First-principles data

Task: estimate the TPSS result for InN [P-6m2].
Answer: unit cell volume (Z = 1) 26.66 Å³ and volume per atom 13.33 Å³

Q: What does LDA give for cubic NbRuAs [F-43m]?
A: The unit cell volume (Z = 4) is 200.9 Å³.

Task: estimate the LDA result for hexagonal InTe [P-6m2].
Answer: unit cell volume (Z = 4) 274.0 Å³

Task: estimate the r2SCAN result for PtZn2Al [F-43m].
Answer: unit cell volume 227.5 Å³, number of atoms in the cell 16 and volume per atom 14.22 Å³

Q: What does PET-OMat-S (machine-learned potential) give for tetragonal FePt<sub>2</sub>Co [P4/mmm]?
A: The unit cell volume (Z = 1) is 54.83 Å³ and the volume per atom is 13.71 Å³.

Task: estimate the PBEsol result for orthorhombic Ti<sub>5</sub>Co<sub>6</sub>Cu [Immm].
Answer: unit cell volume 293.2 Å³ and number of formula units Z 2

Q: What does PBEsol give for trigonal SnPb<sub>3</sub>Ge<sub>4</sub> [P3m1]?
A: The unit cell volume is 244.9 Å³ and the number of formula units Z is 1.

Task: estimate the SevenNet-l3i5 (machine-learned potential) result for Ba2CuO2F [R-3m].
Answer: unit cell volume (hexagonal axes) 408.1 Å³ and number of atoms in the cell 18

Q: What does PBE0+SOC give for rhombohedral LuAgSeTe [R-3m]?
A: The unit cell volume (hexagonal axes) is 636.7 Å³ and the number of atoms in the cell is 24.

Task: estimate the PBE result for monoclinic Al<sub>3</sub>As<sub>3</sub>N<sub>8</sub> [Pm].
Answer: unit cell volume (Z = 1) 169.3 Å³ and volume per atom 12.09 Å³

Q: What does PET-OMAD-S (machine-learned potential) give for tetragonal Ti<sub>2</sub>NbW<sub>3</sub>Al<sub>10</sub> [P4mm]?
A: The unit cell volume is 243.9 Å³ and the number of atoms in the cell is 16.

Task: estimate the r2SCAN result for rhombohedral TiW<sub>3</sub>MoC<sub>5</sub> [R3m].
Answer: unit cell volume (hexagonal axes, Z = 3) 306.9 Å³

Task: estimate the HISS+SOC result for BeSiBi2 [I-42d].
Answer: unit cell volume 425.8 Å³ and number of atoms in the cell 16

Q: What does r2SCAN+rVV10 give for kalsilite (KAlSiO<sub>4</sub>) [P6<sub>3</sub>]?
A: The unit cell volume (Z = 2) is 198.5 Å³.

Task: estimate the PET-OMat-S (machine-learned potential) result for hexagonal MoP [P6<sub>3</sub>/mmc].
Answer: unit cell volume (Z = 4) 116.1 Å³ and volume per atom 14.52 Å³

Q: What does r2SCAN give for andalusite (Al<sub>2</sub>SiO<sub>5</sub>)?
A: The unit cell volume (32 atoms) is 341.4 Å³.

Q: What does HSE06+D3 give for cubic As<sub>4</sub>O<sub>6</sub>?
A: The unit cell volume (80 atoms) is 1295 Å³ and the volume per atom is 16.19 Å³.

Task: estimate the PBEsol result for rhombohedral MgB [R-3m].
Answer: unit cell volume (hexagonal axes) 150.4 Å³ and number of formula units Z 6

Task: estimate the rev-vdW-DF2 result for 1T-PtS2 [P-3m1].
Answer: unit cell volume (3 atoms) 54.39 Å³

Task: estimate the r2SCAN result for hexagonal Y<sub>2</sub>Pd<sub>3</sub>H<sub>9</sub> [P6/mmm].
Answer: unit cell volume 197.4 Å³, number of formula units Z 1 and volume per atom 14.10 Å³

Q: What does r2SCAN+U give for Gd2Ni2O5 [P4/mmm]?
A: The unit cell volume is 103.9 Å³ and the number of atoms in the cell is 9.

Task: estimate the PBEsol result for pyrite IrO<sub>2</sub>.
Answer: unit cell volume (Z = 4) 115.0 Å³

Task: estimate the r2SCAN result for tetragonal SmOs<sub>2</sub>Si<sub>2</sub> [I4/mmm].
Answer: unit cell volume 170.6 Å³ and number of formula units Z 2

Q: What does r2SCAN give for triclinic BaIrO<sub>4</sub> [P-1]?
A: The unit cell volume is 197.4 Å³ and the number of atoms in the cell is 12.

Q: What does r2SCAN give for orthorhombic FeOs<sub>3</sub>In<sub>12</sub> [Amm2]?
A: The unit cell volume is 714.3 Å³ and the number of formula units Z is 2.

Q: What does PET-MAD-S 1.6 (machine-learned potential) give for orthorhombic Nb<sub>4</sub>Pd [Fmmm]?
A: The unit cell volume is 348.8 Å³, the number of atoms in the cell is 20 and the volume per atom is 17.44 Å³.

Task: estimate the r2SCAN+rVV10 result for RbSbS2 [P-1].
Answer: unit cell volume (16 atoms) 468.6 Å³

Task: estimate the LDA result for rhombohedral Bi<sub>2</sub>O<sub>3</sub> [R-3c].
Answer: unit cell volume (hexagonal axes, 30 atoms) 472.0 Å³

Task: estimate the r2SCAN result for triclinic SrLaTiTaO<sub>4</sub>N<sub>2</sub> [P1].
Answer: unit cell volume (10 atoms) 127.4 Å³

Q: What does BEEF-vdW give for V<sub>2</sub>AlC MAX phase [P6<sub>3</sub>/mmc]?
A: The unit cell volume is 96.00 Å³ and the number of atoms in the cell is 8.

Task: estimate the r2SCAN result for Mn2Pd3Cu [P4/mmm] (remark: not the ground state).
Answer: unit cell volume 86.51 Å³, number of atoms in the cell 6 and volume per atom 14.42 Å³

Task: estimate the r2SCAN result for triclinic MnOsAl [P-1].
Answer: unit cell volume 163.1 Å³ and number of atoms in the cell 12